Crystal & Symmetry & System & Functional & Formation energy E_f of the defect with charge +1 for a Fermi level at the top of the valence band [eV] & Formation energy E_f of the defect with charge 0 for a Fermi level at the top of the valence band [eV] \\
\hline
RbKS & Pnma & Ba on Rb's site, in the growth that favours it most & r2SCAN+rVV10 with HSE06 band edges & -2.04 & 1.30 \\